First-principles data

compound & space group & case & functional & result \\
\hline
GePS & Pnna & at 300 K & r2SCAN+rVV10 & median vg of heat-carrying phonons along the direction of lowest κ 1.3 km s⁻¹; median relaxation time τ of the heat carriers in the most thermally resistive direction 44 ps \\
SrZnAs2O7 & P21/c & - & DFT-r2SCAN & ε∞ 3.07; ionic dielectric constant 5.32; refractive index 1.75; birefringence 0.019; below-gap reflectance 0.075; αel 14.8 Å³ per formula unit \\
Y3Zn2Al3 & Cmcm & - & DFT-r2SCAN & elastic modulus c11 137 GPa; elastic modulus c12 44.1 GPa; elastic modulus c13 48.1 GPa; elastic modulus c22 140 GPa; elastic modulus c23 36.2 GPa; elastic modulus c33 135 GPa \\
Sc12MgFe6 & Im-3 & - & DFT-r2SCAN & formation energy per atom 0.0 eV per atom \\
BiWSbO6 & C2 & - & DFT-r2SCAN & elastic modulus c11 97.2 GPa; elastic modulus c12 24.9 GPa; elastic modulus c13 50.2 GPa; elastic modulus c22 86.0 GPa; elastic modulus c23 10.5 GPa; elastic modulus c33 169 GPa \\
Ba2Mg4AgSn3 & P-4m2 & Mössbauer hyperfine parameters of 119Sn & DFT-r2SCAN & site-averaged isomer shift δIS (CaSnO3 or SnO2 reference) 1.89 mm/s \\
Pd3Mg & I4/mmm & - & DFT-HSE06 & lowest zone-center optical phonon frequency (negative if imaginary) 127.3 cm⁻¹ \\
CaZrCo4P4 & P4/mmm & - & DFT-r2SCAN & magnetization M 0.3 μ_B/atom \\
Ca4As2N & I4/mmm & - & DFT-r2SCAN & electric field gradient (EFG) Vzz at arsenic nuclei -2.42 ×10²¹ V/m²; ηQ(As) 0.00; As quadrupolar coupling constant CQ (absolute value) 18.2 MHz; highest-frequency As NQR line 9.08 MHz; electric field gradient (EFG) Vzz at nitrogen nuclei 1.46 ×10²¹ V/m²; ηQ(N) 0.00 \\
ScNaTe2 & P-42_1m & - & DFT-HSE06 & formation energy per atom -1.2 eV per atom \\
Cs2CrH5 & P4/mmm & - & DFT-r2SCAN & average net Bader charge per Cs atom 0.80 e; average net Bader charge per Cr atom 1.29 e; average net Bader charge per H atom -0.58 e \\
ScMgZrPd & P4mm & - & DFT-r2SCAN & ratio of absorption cross-section to particle volume for a small sphere suspended in water at wavelengths of 400 to 700 nm 18 μm²/μm³; ratio of absorption cross-section to particle volume for a small sphere suspended in water at wavelengths of 700 to 1350 nm 3.9 μm²/μm³ \\